- Ir8Sr3B6 (space group Fmmm, orthorhombic): r2SCAN volume of the unit cell 962.9 Å³, number of formula units Z 4
- PuMgRbTe3 (space group P2_1/m, monoclinic): r²SCAN+rVV10 volume of the unit cell 454.6 Å³, number of formula units Z 2
- Sb4S3Se3 (space group P2/m, monoclinic): PBE+D3(BJ) volume of the unit cell (10 atoms) 256.7 Å³
- Al3Cu2NiHfY2 (space group Amm2, orthorhombic): r²SCAN+rVV10 volume of the unit cell 317.0 Å³, number of formula units Z 2
- AgHg3 (space group Pmm2, orthorhombic): r2SCAN volume of the unit cell (Z = 1) 88.49 Å³, volume per atom 22.12 Å³
- Sr8Bi3AsI4 (space group R-3m): r²SCAN+rVV10 volume of the unit cell (hexagonal axes, Z = 3) 1875 Å³
- MoCuS2 (space group P-1, triclinic): r²SCAN+rVV10 volume of the unit cell (16 atoms) 250.9 Å³
- HfSeS2 (space group Pm, monoclinic): r²SCAN+D4 volume of the unit cell 172.9 Å³, number of formula units Z 2
- Bi3NaGe2As6O24 (space group P-3, trigonal): HSE06 volume of the unit cell 421.9 Å³, number of atoms in the cell 36
- IrRuPt2O8 (space group Immm): r²SCAN-L (remark: doubtful) volume of the unit cell 263.6 Å³, number of atoms in the cell 24
- Hg3Ca7N2 (space group Cmmm, orthorhombic): r2SCAN volume of the unit cell (Z = 2) 572.2 Å³, volume per atom 23.84 Å³
- NiRh3Pd (space group Cm, monoclinic): r2SCAN volume of the unit cell 134.0 Å³, number of formula units Z 2
- La6PdAg (space group I4/mmm): r2SCAN volume of the unit cell 512.6 Å³, number of atoms in the cell 16
- InBa2 (space group P-62m, hexagonal): WC volume of the unit cell 387.8 Å³, number of formula units Z 3, volume per atom 43.09 Å³
- LaRu2Si2 (space group I4/mmm): r2SCAN volume of the unit cell (Z = 2) 178.5 Å³
- InScY2N4 (space group P2/m, monoclinic): rSCAN volume of the unit cell 106.4 Å³, number of formula units Z 1
- SnHg2ZnTe4 (space group P-4m2): r²SCAN+rVV10+SOC volume of the unit cell 280.0 Å³, number of atoms in the cell 8, volume per atom 35.00 Å³
- Yb6TaO12 (space group R-3): MACE-MPA-0 (machine-learned potential) (remark: doubtful: this method may have relaxed the cell to another structure than the given one) volume of the unit cell (hexagonal axes) 766.6 Å³, number of atoms in the cell 57
- Cd2Sc3InO8 (space group R-3m): SevenNet-0 (machine-learned potential) volume of the unit cell (hexagonal axes) 576.0 Å³, number of atoms in the cell 42
- NiMnSi (space group P-62m, hexagonal): r2SCAN volume of the unit cell (9 atoms) 108.5 Å³
- Ga4Ti3Zr2 (space group P2_1/c, monoclinic): r2SCAN volume of the unit cell 317.2 Å³, number of formula units Z 2
- V2GeSn (space group Pmm2, orthorhombic): r2SCAN volume of the unit cell 154.5 Å³, number of atoms in the cell 8
- BiB2Se6 (space group P4_2/mnm, tetragonal): r²SCAN+rVV10 volume of the unit cell (18 atoms) 431.5 Å³
- Ni7Co3 (space group Amm2, orthorhombic): EAM (force field) volume of the unit cell 232.3 Å³, number of atoms in the cell 20, volume per atom 11.62 Å³
- Ni3Cu (space group Pmmm): r2SCAN volume of the unit cell 42.88 Å³, number of atoms in the cell 4
- GaLiO2 (space group I-42d, tetragonal): r2SCAN volume of the unit cell 171.4 Å³, number of atoms in the cell 16
- Ca2Pd (space group P-62m): r2SCAN volume of the unit cell 242.1 Å³, number of atoms in the cell 9
- KBrF6 (space group R-3m, rhombohedral): LDA volume of the unit cell (hexagonal axes) 312.6 Å³, number of formula units Z 3
- 1T-PtSe2 (space group P-3m1): rev-vdW-DF2 volume of the unit cell 61.66 Å³, number of formula units Z 1
- 10H-SiC (space group P3m1, trigonal): r²SCAN+D4 volume of the unit cell (20 atoms) 205.2 Å³
- Bi25RhMg24Li2Na26 (space group P2, monoclinic): r2SCAN volume of the unit cell 2220 Å³, number of atoms in the cell 78, volume per atom 28.46 Å³
- NiPd (space group P63/mmc): MACE-MPA-0 (machine-learned potential) volume of the unit cell 53.57 Å³, number of atoms in the cell 4